Calculations on AgPd3Hf2 (P4mm) with HSEsol+SOC yield a calculated band gap of 0.00 eV.
Calculations on SnTiS2Se2 (C2/m) ((100) in-plane biaxial strain of +1.6%, no out-of-plane cell relaxation) with HSE yield a calculated band gap of 0.00 eV.
Calculations on zinc metasilicate (ZnSiO3) (Amm2) (keeping the ZnGeO3 lattice) with evGW0@r2SCAN yield a calculated band gap of 5.83 eV.
Calculations on a random substitutional alloy of CuAlSe0.75Te1.25 (I-42d) with HSE yield a calculated band gap of 2.01 eV.
With r2SCANh, we obtain for Ga15BAs12P4 (R3m) a calculated band gap of 1.79 eV.
With LDA+SOC, we obtain for L12 Co3Nb (Pm-3m) (under uniaxial strain of +0.8% in the [001] direction) a calculated band gap of 0.00 eV.
With r²SCAN, we obtain for B9C2N9 (R3m) a calculated band gap of 2.00 eV.
Calculations on CoAl6Ge2 (P-62m) (P-62m order with 50% unlike pairs) with HSE yield a calculated band gap of 0.00 eV.
Calculations on NaB13C2 (Imma) with HSE yield a calculated band gap of 3.38 eV.
With r2SCAN-L, we obtain for Pd2BaP2 (P4/mmm) (keeping the CaPd2P2 lattice) a calculated band gap of 0.00 eV.
Calculations on GeSi5 (P3m1) (-2.25% biaxial strain in the (0001) plane, other dimensions held) with LDA yield a calculated band gap of 0.22 eV.
With G0W0 with spin-orbit coupling, we obtain for ordered ZnGeAs0.5P1.5 (C2) a calculated band gap of 1.86 eV.